crystal & symmetry & theory & remark & result \\
\hline
sulvanite-type copper tantalum telluride & - & HSE06 + SOC & - & intrinsic S at T = 900 K (DOS scattering model) 792 μV K⁻¹ \\
RuSbAs & Pmn21 & r²SCAN + SOC & The undoped crystal's own electrons and holes change the coefficient by 10 μV/K or more up to 10¹⁹ per cm³ at 600 K and up to 10²⁰ at 900 K, and the second set's often at heavier doping and lower temperature too. Those values hang on the gap, and on giving electrons and holes the same relaxation time. r2SCAN usually makes a gap too narrow. HSE06 gives these bands a gap of 0.72 eV & intrinsic S at T = 300 K (DOS scattering model) -34 μV K⁻¹; intrinsic S at T = 600 K (DOS scattering model) -136 μV K⁻¹; intrinsic S at T = 900 K (DOS scattering model) -141 μV K⁻¹ \\
tantalum tetratelluride (TaTe4) & P4/mcc & HSE06 + SOC & - & intrinsic S at T = 300 K (DOS scattering model) 5 μV K⁻¹; intrinsic S at T = 600 K (DOS scattering model) 6 μV K⁻¹; intrinsic S at T = 900 K (DOS scattering model) 7 μV K⁻¹ \\
ordered Hg0.5Zn0.5O & R-3m & r²SCAN + SOC & The undoped crystal's own electrons and holes change the coefficient by 10 μV/K or more up to 10¹⁸ per cm³ at 900 K, and the second set's often at heavier doping and lower temperature too. Those values hang on the gap, and on giving electrons and holes the same relaxation time. r2SCAN usually makes a gap too narrow. HSE06 gives these bands a gap of 2.28 eV & intrinsic S at T = 600 K (DOS scattering model) -906 μV K⁻¹; intrinsic S at T = 900 K (DOS scattering model) -595 μV K⁻¹ \\
1T-ZrS2 & P-3m1 & HSE06 + SOC & - & intrinsic S at T = 900 K (DOS scattering model) 317 μV K⁻¹ \\
zinc gallium aluminum telluride (ZnGaAlTe4) & I-4 & r²SCAN + SOC & - & intrinsic S at T = 600 K (DOS scattering model) -692 μV K⁻¹; intrinsic S at T = 900 K (DOS scattering model) -450 μV K⁻¹ \\
hafnium titanium sulfide (Hf2TiS6) & C2/m & HSE06 + SOC & - & intrinsic S at T = 600 K (DOS scattering model) 446 μV K⁻¹; intrinsic S at T = 900 K (DOS scattering model) 368 μV K⁻¹ \\
SbS & P-3m1 & HSE06 + SOC & - & intrinsic S at T = 300 K (DOS scattering model) -152 μV K⁻¹; intrinsic S at T = 600 K (DOS scattering model) -103 μV K⁻¹; intrinsic S at T = 900 K (DOS scattering model) -77 μV K⁻¹ \\